Computed values

| crystal | symmetry | theory | result |
|---|---|---|---|
| Sc2Te3 | P21/m | r²SCAN+rVV10 | rms displacement of Sc along the a axis at 298 K 0.108 Å; RMS atomic displacement (Sc, b axis, 298 K) 0.100 Å; rms displacement of Sc along c at 298 K 0.100 Å; rms displacement of Te along the a axis at 298 K 0.097 Å; RMS atomic displacement (Te, b axis, 298 K) 0.097 Å; rms displacement of Te along c at 298 K 0.102 Å |
| YAsTe | Pnma | r²SCAN+rVV10 | rms displacement of Te along the a axis at 298 K 0.081 Å; RMS atomic displacement (Te, b axis, 298 K) 0.076 Å; rms displacement of Te along c at 298 K 0.082 Å |
| Na₂RuO₃ | C2/c | r²SCAN | rms displacement of Na along the a axis at 298 K 0.095 Å; RMS atomic displacement (Na, b axis, 298 K) 0.098 Å; rms displacement of Na along c at 298 K 0.094 Å; rms displacement of Ru along the a axis at 298 K 0.057 Å; RMS atomic displacement (Ru, b axis, 298 K) 0.056 Å; rms displacement of Ru along c at 298 K 0.062 Å |
| Cu3PSe2S2 | Pmn21 | r²SCAN | rms displacement of Cu along the a axis at 298 K 0.133 Å; RMS atomic displacement (Cu, b axis, 298 K) 0.121 Å; rms displacement of Cu along c at 298 K 0.116 Å; rms displacement of P along the a axis at 298 K 0.086 Å; RMS atomic displacement (P, b axis, 298 K) 0.083 Å; rms displacement of P along c at 298 K 0.080 Å |
| BiNiIrO₆ | P4₂nm | r²SCAN+U | rms displacement of Bi along c at 298 K 0.052 Å; Bi RMS displacement ⊥ c at 298 K 0.063 Å; rms displacement of Ni along c at 298 K 0.057 Å; Ni RMS displacement ⊥ c at 298 K 0.067 Å; rms displacement of Ir along c at 298 K 0.047 Å; Ir RMS displacement ⊥ c at 298 K 0.053 Å |
| ZnGaAlO₄ | Imma | r²SCAN | rms displacement of Zn along the a axis at 298 K 0.066 Å; RMS atomic displacement (Zn, b axis, 298 K) 0.067 Å; rms displacement of Zn along c at 298 K 0.066 Å; rms displacement of Ga along the a axis at 298 K 0.062 Å; RMS atomic displacement (Ga, b axis, 298 K) 0.055 Å; rms displacement of Ga along c at 298 K 0.060 Å |
| Ca₂MgBiN | P4/mmm | r²SCAN | rms displacement of N along c at 298 K 0.081 Å; N RMS displacement ⊥ c at 298 K 0.081 Å |
| Ba₆SnNb₄O₁₈ | R-3m | r²SCAN | rms displacement of O along c at 298 K 0.089 Å; O RMS displacement ⊥ c at 298 K 0.090 Å |
| MgCrF₄ | C2/c | r²SCAN+U | rms displacement of F along the a axis at 298 K 0.102 Å; RMS atomic displacement (F, b axis, 298 K) 0.118 Å; rms displacement of F along c at 298 K 0.102 Å |
| MgZnSi₂As₄ | I-4 | r²SCAN | rms displacement of Mg along c at 298 K 0.116 Å; Mg RMS displacement ⊥ c at 298 K 0.106 Å; rms displacement of Zn along c at 298 K 0.112 Å; Zn RMS displacement ⊥ c at 298 K 0.108 Å; rms displacement of Si along c at 298 K 0.085 Å; Si RMS displacement ⊥ c at 298 K 0.087 Å |
| GaVO₃ | Cmcm | r²SCAN+U | rms displacement of Ga along the a axis at 298 K 0.066 Å; RMS atomic displacement (Ga, b axis, 298 K) 0.056 Å; rms displacement of Ga along c at 298 K 0.066 Å; rms displacement of V along the a axis at 298 K 0.056 Å; RMS atomic displacement (V, b axis, 298 K) 0.058 Å; rms displacement of V along c at 298 K 0.055 Å |
| β-PrZnPO | R-3m | r²SCAN | rms displacement of O along c at 298 K 0.079 Å; O RMS displacement ⊥ c at 298 K 0.081 Å |